an orthorhombic Sc4As3Se(0 1 0) slab in Cmmm was studied in DFT (r2SCAN), where its adsorption energy of whole H2 in r2SCAN equals -0.14 eV.